{"formula": "B27 FeB", "xc": "PET-OMat-S (machine-learned potential)", "unit cell volume [Å³]": 63.75, "number of formula units Z": 4}
{"formula": "Au₂HgSiS₂Se₂", "sg": "Fmm2, no. 42", "xc": "DFT (PBEsol)", "unit cell volume [Å³]": 740.5, "number of formula units Z": 4}